First-principles data

hybrid DFT (HSE06) run on As1 Rh1 S1 (Pmn21) finished: onset of the high-absorption region (α ≥ 10/μm) = 2.140 eV, optical reflectivity at a wavelength of 589 nm = 44.51 %, refractive index at 589 nm = 4.977, optical extinction coefficient at a wavelength of 589 nm = 0.388, refractive index at 193 nm = 1.775, optical extinction coefficient at a wavelength of 193 nm = 2.596
DFT-PBEsol run on calcium tungsten sulfide CaWS4 (I41/a) finished: onset of the high-absorption region (α ≥ 10/μm) = 1.707 eV, optical reflectivity at a wavelength of 589 nm = 37.29 %, refractive index at 589 nm = 3.651, optical extinction coefficient at a wavelength of 589 nm = 1.287, refractive index at 193 nm = 1.353, optical extinction coefficient at a wavelength of 193 nm = 1.552
mBJ run on lithium copper oxide Li5CuO4 (C2/m) finished: onset of the high-absorption region (α ≥ 10/μm) = 2.694 eV, optical reflectivity at a wavelength of 589 nm = 12.98 %, refractive index at 589 nm = 2.126, optical extinction coefficient at a wavelength of 589 nm = 0.000, refractive index at 193 nm = 1.385, optical extinction coefficient at a wavelength of 193 nm = 0.034
HSE06+D3(BJ) run on InBiSb2S3Te3 (Cm), Cm order with 100% unlike pairs finished: onset of the high-absorption region (α ≥ 10/μm) = 1.441 eV, optical reflectivity at a wavelength of 589 nm = 48.85 %, optical extinction coefficient at a wavelength of 589 nm = 1.955, refractive index at 193 nm = 1.277, optical extinction coefficient at a wavelength of 193 nm = 1.640
mBJ run on gold rhodium oxide AuRhO2 (R-3m) finished: onset of the high-absorption region (α ≥ 10/μm) = 1.914 eV, optical reflectivity at a wavelength of 589 nm = 36.63 %, refractive index at 589 nm = 3.786, optical extinction coefficient at a wavelength of 589 nm = 0.995, refractive index at 193 nm = 1.807, optical extinction coefficient at a wavelength of 193 nm = 1.037
hybrid DFT (HSE06) run on K2CuAgHf2Te6 (Amm2) finished: onset of the high-absorption region (α ≥ 10/μm) = 1.798 eV, optical reflectivity at a wavelength of 589 nm = 36.04 %, refractive index at 589 nm = 3.748, optical extinction coefficient at a wavelength of 589 nm = 0.946, refractive index at 193 nm = 1.958, optical extinction coefficient at a wavelength of 193 nm = 1.784
M06 run on K2LiScBr6 (P4/mcc) finished: onset of the high-absorption region (α ≥ 10/μm) = 4.652 eV, optical reflectivity at a wavelength of 589 nm = 8.421 %, refractive index at 589 nm = 1.818, optical extinction coefficient at a wavelength of 589 nm = 0.000, refractive index at 193 nm = 1.782, optical extinction coefficient at a wavelength of 193 nm = 0.419
DFT-PBEsol run on niobium sulfide Nb2S5 (Pnma) finished: onset of the high-absorption region (α ≥ 10/μm) = 1.439 eV, optical reflectivity at a wavelength of 589 nm = 43.11 %, refractive index at 589 nm = 3.526, optical extinction coefficient at a wavelength of 589 nm = 2.075, refractive index at 193 nm = 1.377, optical extinction coefficient at a wavelength of 193 nm = 1.689
HSEsol run on magnesium zinc mercury arsenide Mg4ZnHgAs4 (P3m1), -3% axial strain in the [0001] direction finished: onset of the high-absorption region (α ≥ 10/μm) = 1.811 eV, optical reflectivity at a wavelength of 589 nm = 41.02 %, refractive index at 589 nm = 4.304, optical extinction coefficient at a wavelength of 589 nm = 1.027, refractive index at 193 nm = 1.218, optical extinction coefficient at a wavelength of 193 nm = 2.629
DFT (r2SCAN) run on BaHfIrAl (F-43m) finished: onset of the high-absorption region (α ≥ 10/μm) = 0.989 eV, optical reflectivity at a wavelength of 589 nm = 60.79 %, refractive index at 589 nm = 4.680, optical extinction coefficient at a wavelength of 589 nm = 3.934
DFT-PBEsol run on wadsleyite (magnesium orthosilicate) (Imma) finished: onset of the high-absorption region (α ≥ 10/μm) = 6.202 eV, optical reflectivity at a wavelength of 589 nm = 7.808 %, refractive index at 589 nm = 1.776, optical extinction coefficient at a wavelength of 589 nm = 0.000, refractive index at 193 nm = 2.055, optical extinction coefficient at a wavelength of 193 nm = 0.176; vs experimental value: refractive index = 1.702 (β, polycrystal, at 589 nm, mean index, very fine-grained pseudo-isotropic sample)
HSE12 run on indium tin oxide InSnO3 (P-31m), -2.4% (0001) biaxial strain finished: onset of the high-absorption region (α ≥ 10/μm) = 4.037 eV, optical reflectivity at a wavelength of 589 nm = 10.45 %, refractive index at 589 nm = 1.955, optical extinction coefficient at a wavelength of 589 nm = 0.000, refractive index at 193 nm = 2.047, optical extinction coefficient at a wavelength of 193 nm = 1.039
TM run on Sr3In2O6 (I4/mmm) finished: onset of the high-absorption region (α ≥ 10/μm) = 3.641 eV, optical reflectivity at a wavelength of 589 nm = 14.82 %, refractive index at 589 nm = 2.205, optical extinction coefficient at a wavelength of 589 nm = 0.286, refractive index at 193 nm = 2.264, optical extinction coefficient at a wavelength of 193 nm = 1.012
Hartree-Fock run on zinc telluride (P42/mnm), +1.5% [110]/[001] shear strain finished: onset of the high-absorption region (α ≥ 10/μm) = 8.467 eV, optical reflectivity at a wavelength of 589 nm = 10.85 %, refractive index at 589 nm = 1.982, optical extinction coefficient at a wavelength of 589 nm = 0.000, refractive index at 193 nm = 2.275, optical extinction coefficient at a wavelength of 193 nm = 0.000; vs experimental value: ZnTe (F-43m): refractive index = 3.1 (300 K, near the band gap, on its long-wavelength side)
hybrid DFT (HSE06) run on Br6 Ge2 Sr1 (C2/m) finished: onset of the high-absorption region (α ≥ 10/μm) = 4.146 eV, optical reflectivity at a wavelength of 589 nm = 15.14 %, refractive index at 589 nm = 2.274, optical extinction coefficient at a wavelength of 589 nm = 0.000, refractive index at 193 nm = 1.900, optical extinction coefficient at a wavelength of 193 nm = 1.970